Calculated properties

formula	system	functional	result
Si	Ga-C pair (Ga_Si–C_Si)	DFT (r2SCAN)	lowest energy found relative to the nearest pair (charge -1, 3.85 Å apart) 0.28 eV; lowest energy found relative to the nearest pair (charge -1, 4.52 Å apart) 0.37 eV; lowest energy found relative to the nearest pair (charge -1, 5.45 Å apart) 0.34 eV
GaAs	Se-Se pair (Se_As–Se_As)	DFT (r2SCAN)	lowest energy found relative to the nearest pair (charge +2, 5.67 Å apart) -0.08 eV
4H-SiC	F-Be pair (F_C–Be_Si)	DFT (r2SCAN)	lowest energy found relative to the nearest pair (charge +1, 3.61 Å apart) 2.02 eV